crystal	functional	band offset VBM(GaSb) − VBM(In0.0625Al0.9375As0.0625P0.1875Sb0.75) [eV]	calculated bandgap of GaSb [eV]	calculated bandgap of In0.0625Al0.9375As0.0625P0.1875Sb0.75 [eV]
GaSb/In0.0625Al0.9375As0.0625P0.1875Sb0.75 interface grown on GaSb(001)	HSE06 + SOC	0.517	0.589	1.282